Computed values

[HSE06 hybrid DFT] HgSnS(112̄0) surface (P3m1), 7.9 Å slab (remark: doubtful: it includes the strain energy of another functional's geometry): surface energy γ = 0.03 J/m2
[r2SCAN meta-GGA] Hf₅VSi₄(210) surface (P4/m): surface energy γ = 2.31 J/m2
[PET-OMat-S (machine-learned potential)] Ti2Al3 (P4/m), (110) surface, 13.3 Å film: surface energy γ = 2.11 J/m2
[r2SCAN meta-GGA] LaLuTi₂O₅S₂(100) surface (I4mm): surface energy γ = 1.00 J/m2
[r2SCAN+rVV10] GaAlBi2 (I-42d), (100) surface: surface energy γ = 0.67 J/m2
[r2SCAN meta-GGA] MgNi₂Pd₅(100) surface (P4/mmm): surface energy γ = 1.70 J/m2
[DFT-LDA] Zr₃GeO(110) surface (Cmcm), 10.1 Å slab (remark: doubtful: it includes the strain energy of another functional's geometry): surface energy γ = 2.14 J/m2
[r2SCAN meta-GGA] Mg₈IrAu₂(010) surface (C2/m), Mg₈IrAu₂ termination above Mg₈IrAu₂: surface energy γ = 0.99 J/m2